DFT results

r2SCAN+rVV10 gives orthorhombic Cd4PTe2I [#31] a shear modulus of 12 GPa and a Young's modulus of 32 GPa.
r2SCAN+rVV10 gives tetragonal MgAl2SnSb4 [#82] a shear modulus of 24 GPa and a Young's modulus of 62 GPa.
r2SCAN gives tetragonal HfCoBN [#129] a shear modulus of 149 GPa, a Young's modulus of 379 GPa, a Poisson ratio of 0.27, a density of 11 g/cm³, a hydrostatic bulk modulus of 275 GPa and a universal anisotropy index of 0.16.
PBEsol gives tetragonal ScTa4C4 [#87] a shear modulus of 172 GPa and a Young's modulus of 421 GPa.
r2SCAN predicts that orthorhombic Sc5TaIr6 [#71] has a shear modulus of 84.3 GPa, a Young's modulus of 220 GPa, a Poisson ratio of 0.31, a density of 13 g/cm³, a hydrostatic bulk modulus of 189 GPa and a universal anisotropy index of 0.12.
r2SCAN gives tetragonal SrPd2AsP [#139] a shear modulus of 36.2 GPa, a Young's modulus of 96.4 GPa, a Poisson ratio of 0.33, a density of 7.03 g/cm³, a hydrostatic bulk modulus of 96.3 GPa and a universal anisotropy index of 0.15.
r2SCAN gives tetragonal Ca2Zn4AlGe3 [#115] a shear modulus of 35.6 GPa, a Young's modulus of 91.3 GPa, a Poisson ratio of 0.28, a density of 5.16 g/cm³, a hydrostatic bulk modulus of 69.2 GPa and a universal anisotropy index of 0.26.
r2SCAN gives hexagonal Sc3GeN2 [#194] a shear modulus of 109 GPa, a Young's modulus of 263 GPa, a Poisson ratio of 0.21, a density of 4.66 g/cm³, a hydrostatic bulk modulus of 150 GPa and a universal anisotropy index of 0.00.